Simulation summary

At the r2SCAN+U level, orthorhombic Sr3Ti2O6 (Immm, No. 71) shows a D(E_F) of 0.12 per eV per atom.
According to r2SCAN+rVV10, monoclinic CdZn2Te3 (Cc, No. 9) has a lowest antisite pair formation energy of 0.03 eV.
According to r2SCAN meta-GGA, cubic CuTeSe (P2_13, No. 198) has a minimum Te–Se interatomic distance of 2.55 angstrom and a minimum Cu–Se interatomic distance of 2.62 angstrom.
According to r2SCAN meta-GGA, tetragonal Mg4AgZn (I422, No. 97) has a maximum phonon frequency of 248 cm⁻¹, an average phonon frequency of 162 cm⁻¹, a Debye temperature Θ_D based on the mean phonon frequency ⟨ω⟩ of 311 K, a largest phonon DOS gap of 0 cm⁻¹, a zero-point energy correction of 30.2 meV per atom and a specific heat c_v at 298 K of 0.523 kJ/(kg K).
At the MACE-MPA-0 (machine-learned potential) level, monoclinic ordered Sn2Se2.5S0.5 (C2/m, No. 12) shows a cell volume per atom of 28.4 Å^3/atom.
According to r2SCAN meta-GGA, orthorhombic CaIrInGa (Cmc2_1, No. 36) has a colour parameter L* of 77, an a* of 5, a CIELAB b* (+ yellow, − blue) of 4 and a C* (CIELAB color) of 6.
At the r2SCAN with HSE06 band edges level, hydrogen in an interstitial position in orthorhombic ordered Sn0.75Ge0.25O2 (Immm, No. 71) (in the growth limit that most favours this defect) shows a ΔE_f(q = +1) with the Fermi energy at the VBM of -1.85 eV and a ΔE_f(q = 0) with the Fermi energy at the VBM of 1.00 eV.
According to r2SCAN with HSE06 band edges, interstitial H in HgZn2S3 (Fdd2) (in the growth that favours it most) (remark: further charges may be stable) has an energy of defect formation with the Fermi level at the gap centre of 1.17 eV.
According to r2SCAN meta-GGA, monoclinic Pt8Cu2Al (C2/m, No. 12) has a principal EFG component V_zz at the Cu site of -1.05 ×10²¹ V/m², an asymmetry parameter of the electric field gradient at Cu of 0.97, a Cu NQCC (absolute value) of 5.60 MHz, a Cu NQR frequency ν_NQR (highest line) of 3.21 MHz, a principal EFG component V_zz at the Al site of 0.71 ×10²¹ V/m² and an asymmetry parameter of the electric field gradient at Al of 0.24.
At the B3LYP level, K2LiP (Cmcm) shows a theoretical min. direct gap of 2.382 eV.
According to HSE06 + SOC, holes in the valence band of orthorhombic Ca5Ga2As6 (Pbam, No. 55) has a thermopower at 900 K for a doping level of 1e+18 cm⁻³ of 66 μV K⁻¹, a thermopower at 900 K for a doping level of 1e+19 cm⁻³ of 397 μV K⁻¹, a thermopower at 900 K for a doping level of 1e+20 cm⁻³ of 238 μV K⁻¹ and a thermopower at 900 K for a doping level of 1e+21 cm⁻³ of 45 μV K⁻¹.
At the r2SCAN+rVV10 level, monoclinic C8H12Ag2N4O6S (C2/c, No. 15) shows an E_hull of 245 meV per atom, an E_coh of 4.49 eV per atom and a ρ_calc of 2.64 g cm⁻³.
According to DFT (PBEsol), zinc-blende CdS ([110]–[001] shear strain: +2.25%) has a theoretical min. direct gap of 0.967 eV. Experiment gives unstrained CdS (sphalerite, F-43m) a band gap of 2.4 eV.
At the r2SCAN+rVV10 level, Fm-3m Ba2MgWO6(100) on F-43m SiGe(110), fit 2 shows a work of separation W_sep of 1.20 J m⁻², a shortest nearest-neighbor distance across the interface of 1.68 angstrom and an interface dipole potential step ΔV of -4.08 eV.
At the r2SCAN meta-GGA level, NiRuIr2 (P4/mmm) shows a principal EFG component V_zz at the Ni site of 1.50 ×10²¹ V/m², an asymmetry parameter of the electric field gradient at Ni of 0.00, a Ni NQCC (absolute value) of 5.87 MHz, a Ni NQR frequency ν_NQR (highest line) of 2.93 MHz, a principal EFG component V_zz at the Ru site of -1.41 ×10²¹ V/m² and an asymmetry parameter of the electric field gradient at Ru of 0.00.
At the r2SCAN meta-GGA level, Ni2ZnGa2 (P4/mbm) shows a principal EFG component V_zz at the Ni site of 0.92 ×10²¹ V/m², an asymmetry parameter of the electric field gradient at Ni of 0.25, a Ni NQCC (absolute value) of 3.61 MHz, a Ni NQR frequency ν_NQR (highest line) of 1.82 MHz, a principal EFG component V_zz at the Zn site of 8.44 ×10²¹ V/m² and an asymmetry parameter of the electric field gradient at Zn of 0.00.
At the r2SCAN meta-GGA level, hexagonal Hf3Ir2In3 (P-62m, No. 189) shows a ⟨ε_2^inter⟩ (800–2500 nm) of 42.
At the r2SCAN+U level, monoclinic BaNi(SO4)2 (C2/m, No. 12) shows an E_hull of 16 meV per atom and a ρ_calc of 3.93 g cm⁻³.
At the r2SCAN+rVV10 shifted to the HSE06 gap level, monoclinic C14H18Cl3NO2S (P2_1, No. 4) shows an index of refraction at 589 nm approximately perpendicular to the bc-plane of 1.68, a refractive index n_b at 589 nm of 1.72 and a principal refractive index at 589 nm (axis inclined 3° to c) of 1.77.
At the r2SCAN + SOC level, holes in the valence band of monoclinic Be2Sn2As3P (C2, No. 5) (remark: The undoped crystal's own electrons and holes change the coefficient by 10 μV/K or more up to 10¹⁸ per cm³ at 900 K, and the second set's often at heavier doping and lower temperature too. Those values hang on the gap, and on giving electrons and holes the same relaxation time. r2SCAN usually makes a gap too narrow. HSE06 gives these bands a gap of 1.26 eV) shows a peak thermoelectric power factor per relaxation time at 300 K for a thermopower magnitude of 100 μV/K or more of 6.6 ×10¹⁰ W/(m K² s) and a peak thermoelectric power factor per relaxation time at 600 K for a thermopower magnitude of 100 μV/K or more of 25 ×10¹⁰ W/(m K² s).
At the HSE06 hybrid DFT level, cubic NaCaSb (F-43m, No. 216) shows a cell volume per atom of 33.4 Å^3/atom.
According to r2SCAN + SOC, tetragonal Sr2CrZrO6 (I4/m, No. 87) has an orbital moment μ_L of Cr for spins parallel to the c axis of -0.004 μ_B.
According to r2SCAN meta-GGA, cubic BaIrAl3 (Pm-3m, No. 221) has a colour parameter L* of 72, an a* of 0.00, a CIELAB b* (+ yellow, − blue) of -6 and a C* (CIELAB color) of 6.
At the r2SCAN meta-GGA level, monoclinic MnV2Se4 (C2/m, No. 12) shows a heat of formation of -0.98 eV per atom.
According to r2SCAN meta-GGA, Zr3TiMn8 (P3m1) has a Zr 4d PDOS at E_F (states/eV/Zr atom) of 0.48, a Ti 3d PDOS at E_F (states/eV/Ti atom) of 0.63 and a Mn 3d PDOS at E_F (states/eV/Mn atom) of 0.33.
At the r2SCAN meta-GGA level, trigonal Cr5Se6S2 (P-3m1, No. 164) shows a magnetization M of 0.62 Bohr magnetons per atom.
At the r2SCAN+rVV10 shifted to the HSE06 gap level, tetragonal Sr8As5I (I-4, No. 82) shows a n(0) of 2.76, a high-frequency dielectric constant of 7.62, a refractive index n (λ = 589 nm) of 3.42, a zero-frequency electronic birefringence Δn(0) of 0.027, a Δn at 589 nm of 0.081 and a direct optical absorption onset E_onset at 1 μm⁻¹ of 2.17 eV.
At the PET-OMat-S (machine-learned potential) level, Sc2Ti2GaGe (P4mm) (1 + 1 superlattice) shows an incompressibility of 87 GPa.
According to r2SCAN+rVV10 with HSE06 band edges, I4/mmm Mn2Au(001) on P-1 HfZrO4(001) [baddeleyite (001)] (remark: this method failed a lab check: a barrier's change between two metals on one substrate) has an n-SBH of 1.06 eV and a p-SBH of 4.30 eV.
At the r2SCAN meta-GGA level, TbB6 (Pm-3m) shows a principal EFG component V_zz at the Tb site of 0.00 ×10²¹ V/m², a principal EFG component V_zz at the B site of -1.18 ×10²¹ V/m², an asymmetry parameter of the electric field gradient at B of 0.00, a B NQCC (absolute value) of 1.16 MHz and a B NQR frequency ν_NQR (highest line) of 0.579 MHz.
At the rMS-RPBEl level, Ir3Au (I4/mmm) shows a theoretical bandgap energy of 0.00 eV.
According to HSE06 + SOC, a Si/Ge0.03125Si0.96875 heterostructure, (110) orientation, at the in-plane lattice constant of Si has a conduction band lineup (second layer measured from the first layer) of 0.00698 eV, a valence band lineup (first layer measured from the second layer) of -0.0349 eV, a theoretical bandgap of the first layer of 1.12 eV and a theoretical bandgap of the second layer of 1.09 eV.